We ran r2SCAN on a Zn3BeSe4(100) slab (P-43m) (terminated by a half layer of Zn over 2 Se) and found that its scalar surface stress ½ Tr f (positive if tensile) is -0.3 N/m. When a Li2SeO4·H2O(10-1) slab (P21) (terminated by H over H, a half layer of O and LiO) is calculated with r2SCAN, the scalar surface stress ½ Tr f (positive if tensile) is 0.0 N/m. We ran r2SCAN on a NiTa3S6(10-10) slab (P6322) (terminated by a half layer of Ta2S4 over NiTa2S4) and found that its scalar surface stress ½ Tr f (positive if tensile) is 0.0 N/m. When a CdZn3Se4(100) slab (P-43m) (terminated by a half layer of Zn over 2 Se) is calculated with r2SCAN, the scalar surface stress ½ Tr f (positive if tensile) is -0.2 N/m.